Computed values

BaNbF7 (R3) by DFT-r2SCAN -> total magnetic moment per formula unit 0.00 μB